First-principles data

Formula	Symmetry	Case	experiment	Theory	Result
Al3 As2 P1	#156	iron replacing aluminum (next to 3 As and 1 P), on 1 of 12 sublattice sites	-	SCAN	theoretical widest gap near the Fermi level 0.347 eV; theoretical gap between filled and empty levels 0.347 eV
Cl1 F2 V1	#9	-	-	r2SCAN+U	density 3.35 g/cm³; energy above competing phases 94 meV/atom
Ba(OH)2·H2O	#26	-	-	r2SCAN+rVV10	hole self-trapping energy 0.92 eV; depth of the self-trapped hole's level 2.39 eV
Be1 Mo3 Sn2 Ta3	#189	-	-	DFT-r2SCAN	volume 16.9 Å³ per atom
α-Cr2O3	-	transition: Néel	Néel temperature = 307 K (corundum)	r2SCAN+U+rVV10 fit to orders, Monte Carlo	Néel temperature by the fit to orders 211 K
BaCO3	R3m	-	-	PBE+D3(BJ)	mean electron effective mass 0.96 electron masses
RbLi2AlF6	R-3	-	-	DFT-r2SCAN	theoretical least direct gap 7.87 eV
crystal of Cu2O grown at anion share 1 and a temperature of 840 °C, with calcium doping of 10^15.1 per cm³	-	-	-	r2SCAN	log10 of the compensating charge per cm³ 15.84